Calculated properties

Formula & Space group & Theory & Remark & Result \\
\hline
MnFeGa & P4/mmm, tetragonal & r²SCAN & - & volumetric mass density 7.52 g/cm³; signed distance to the hull of all other phases (positive above) 130 meV per atom; cohesive energy (E$_{coh}$) 3.62 eV atom⁻¹; D(E$_{F}$) 0.54 per eV per atom \\
ordered Cs$_{0.5}$Na$_{0.5}$CdAs & P-3m1, trigonal & HSE & - & volumetric mass density 5.114 g/cm³; average nearest-neighbor distance ⟨d$_{NN}$⟩ 2.937 angstrom; unit cell dimension a 4.589 angstrom; cell parameter along the c axis 9.445 angstrom; ⟨d⟩ from the Na site to its 12 NNs 3.196 angstrom \\
amorphous Ta$_{16.8}$La$_{6.6}$Si$_{5.7}$Ti$_{2.5}$O$_{68.4}$ & - & r2SCAN+rVV10 & a learned potential made the glass & specific mass 6.29 g/cm³ \\
Tl2Cu2ZrTiTe6 & C2/m & GGA-PBEsol & - & volumetric mass density 7.64 g/cm³; signed distance to the hull of all other phases (positive above) 12 meV per atom; D(E$_{F}$) 0.15 per eV per atom \\